First-principles data

InAlO3 (R3m) / MACE-MPA-0 (machine-learned potential) / volume of the unit cell (hexagonal axes) 168.4 Å³ / number of formula units Z 3 / volume per atom 11.23 Å³
RhAg3 (Cmmm, no. 65) / PET-OMat-S (machine-learned potential) / volume of the unit cell 133.5 Å³ / number of formula units Z 2
La2IrCuC (P4/mmm) / r²SCAN / volume of the conventional unit cell 109.4 Å³ / number of formula units Z 1
InGaAl4Sb4As2 (Cm) / HSE / volume of the unit cell 671.0 Å³ / number of formula units Z 2
CuHg2InSe4 (I-42m, no. 121) / r²SCAN / unit cell volume 431.3 Å³ / number of formula units Z 2
Hf2ZrTi3Nb3Pd3 (Cmm2, no. 35) / r²SCAN+rVV10 / cell volume V (24 atoms) 421.0 Å³
Tb2BiO2 (I4/mmm, no. 139) / r²SCAN / conventional cell volume (Z = 2) 203.7 Å³
Cu2MoTe4 (I-42m, no. 121) / r²SCAN+rVV10 / unit cell volume 385.8 Å³ / number of atoms in the cell 14
CaCu (Cmcm, no. 63) / r²SCAN / unit cell volume (8 atoms) 188.8 Å³ / volume per atom 23.60 Å³
Y3Ir2Cu (P4/mmm, no. 123) / MACE-MPA-0 (machine-learned potential) / unit cell volume (Z = 1) 123.8 Å³
CeThO4 (Fd-3m) / r²SCAN / volume of the conventional unit cell (96 atoms) 1348 Å³
Li2MgSi (P63mc, no. 186) / r²SCAN / unit cell volume (8 atoms) 137.1 Å³
YBa2NbO6 (P4/mmm) / GGA-PBEsol / conventional cell volume 150.0 Å³ / number of formula units Z 1 / volume per atom 15.00 Å³
anti-ReO3 Cu3N / PBEsol+U / conventional cell volume (4 atoms) 54.98 Å³
Co2Ni2PdZn5 (P4/mmm) / r²SCAN / unit-cell volume (10 atoms) 123.1 Å³ / volume per atom 12.31 Å³
ScAlN2 (C2/m, no. 12) / GGA-PBEsol / unit cell volume 235.4 Å³ / number of formula units Z 6
C9Fe3O9Te2 (P-1, no. 2) / r²SCAN+rVV10 / cell volume V (Z = 2) 750.5 Å³ / volume per atom 16.32 Å³
Fe7Ni3 (P4/mmm, no. 123) / r²SCAN / unit cell volume 114.7 Å³ / number of formula units Z 1 / volume per atom 11.47 Å³
CdTlAs3O6 (R3, no. 146) / LDA / unit cell volume (hexagonal axes, Z = 3) 607.1 Å³
hexagonal BaZrSe3 (P63/mmc) / r²SCAN / volume of the conventional unit cell (10 atoms) 289.8 Å³
La2GaSi3 (Pmm2, no. 25) / r²SCAN / unit cell volume (6 atoms) 132.7 Å³
Zr2NbMoC3 (R3m) / r²SCAN+D3(BJ)+SOC / volume of the unit cell (hexagonal axes, 21 atoms) 272.5 Å³ / volume per atom 12.97 Å³
Bi4SeS (P-3m1, no. 164) / rev-vdW-DF2 / unit-cell volume 361.0 Å³ / number of formula units Z 2
Ir7Pd2 (P-62m) / PET-OMat-S (machine-learned potential) / unit-cell volume 133.2 Å³ / number of atoms in the cell 9